Calculated properties

[r²SCAN] Pt2AgSe4 (space group Fd-3m): modulus of elasticity in shear = 15.7 GPa, Young's modulus = 44.3 GPa, negative ratio of transverse to axial strain = 0.41, D_calc = 8.65 g cm⁻³, bulk modulus of elasticity = 81.8 GPa, AU = 2.0
[r2SCAN+rVV10] UTeCl9 (space group P-1): mean Bader basin volume V_Bader of U = 17.3 Å3, mean Bader basin volume V_Bader of Te = 18.8 Å3, mean Bader basin volume V_Bader of Cl = 31.5 Å3
[r2SCAN+U] VCoO4 (space group C2/m), at T = 300 K: lattice thermal conductivity κL = 22 W/m-K, lattice thermal conductivity κl in the absence of isotopic disorder = 22 W/m-K, κL at 100 nm grain size = 12 W/m-K, lattice thermal diffusivity αL = 8.1 mm²/s, volumetric heat capacity at constant volume = 2.67 MJ/(m³ K), heat-capacity-weighted phonon–phonon linewidth in per cent of frequency = 1.0
[r²SCAN] TbBa4SbO8 (space group Cmmm): nearest-neighbour bond length d(Sb–O) = 1.98 Å, nearest-neighbour bond length d(Tb–O) = 2.24 Å, nearest-neighbour bond length d(Ba–O) = 2.51 Å
[r²SCAN] Pt2Rh5W (space group I4/mmm): calculated VBM–CBM gap = 0.0 eV
[r2SCAN+rVV10] MgNa4Si2Te6 (space group C2): ΔHf = -0.8 eV atom⁻¹
[HSE] monoclinic HfO2, V_Hf-V_O pair (remark: the host may rearrange around v_Hf–v_O(+2); a lower state of v_Hf–v_O(+2) may be missing; shallow levels aren't counted): most positive stable net charge = 2 e
[r²SCAN] RhFe3 (space group Immm): 450 nm reflectance = 53 %, 550 nm reflectance = 55 %, 633 nm reflectance = 57 %, 650 nm reflectance = 57 %